Computed values

Na2O3Si (Cmc21, orthorhombic) by PBE0 → volume of the unit cell (Z = 4) 308.6 Å³, volume per atom 12.86 Å³
As5B4Ga (Cm, monoclinic) by DFT (PBEsol) → cell volume (20 atoms) 303.3 Å³